crystal, symmetry, case, theory, remark, result
Mg2CdZnO4, #115, -, SevenNet-0 (machine-learned potential), -, lowest zone-center optical phonon frequency (negative if imaginary) 79.00 cm⁻¹
AgAlSe2, R-3m, -, DFT-LDA, -, lowest zone-center optical phonon frequency (negative if imaginary) 69.67 cm⁻¹
Mg2Zn3Se4Te, #160, -3.6% strain applied along the [1-100] axis, SevenNet-l3i5 (machine-learned potential), -, lowest zone-center optical phonon frequency (negative if imaginary) 23.96 cm⁻¹
Hf2PdAg, #225, -, MACE-MPA-0 (machine-learned potential), -, lowest zone-center optical phonon frequency (negative if imaginary) -35.02 cm⁻¹
MgAu2Sn, #123, -, BEEF-vdW, -, lowest zone-center optical phonon frequency (negative if imaginary) 19.03 cm⁻¹
Cd5ZnSe3Te3, P3m1, -, PET-MAD-S 1.6+D3(BJ) (machine-learned potential), -, lowest zone-center optical phonon frequency (negative if imaginary) 18.16 cm⁻¹; direction-averaged lattice contribution to the thermal conductivity at 300 K 3.031 W m⁻¹ K⁻¹; phonon thermal conductivity perpendicular to the c-axis at 300 K 3.079 W m⁻¹ K⁻¹; lattice contribution to the c-axis thermal conductivity at 300 K 2.933 W m⁻¹ K⁻¹; average κL at 300 K (isotopically pure) 3.075 W m⁻¹ K⁻¹
Ti4RuAg, #123, -, hybrid DFT (HSE06), -, lowest zone-center optical phonon frequency (negative if imaginary) 89.94 cm⁻¹
Na2LiSbSe4, I-4, -, DFT (PBEsol), doubtful: it relaxed to a cell whose proportions differ from the given one's by over 8%, lowest zone-center optical phonon frequency (negative if imaginary) 32.45 cm⁻¹; onset of the high-absorption region (α ≥ 10/μm) 1.938 eV; reflectivity R(λ = 589 nm) 33.35 %; refractive index at 589 nm 3.401; Im(ñ) at 589 nm 1.021; refractive index at 193 nm 1.631
Pt3Au6ZnHg2, #35, under biaxial strain of +2% in the (100) plane, DFT (PBEsol), -, lowest zone-center optical phonon frequency (negative if imaginary) 37.58 cm⁻¹
CCl2F2, Fdd2, -, HSE06+D3(BJ), -, lowest zone-center optical phonon frequency (negative if imaginary) 23.76 cm⁻¹
InAl5AsSb5, #156, at 1.5 GPa, hybrid DFT (HSE06), -, lowest zone-center optical phonon frequency (negative if imaginary) 32.22 cm⁻¹
LuNa2GaS4, #82, in the unit cell of LuAg2GaS4, DFT (r2SCAN), -, lowest zone-center optical phonon frequency (negative if imaginary) 42.99 cm⁻¹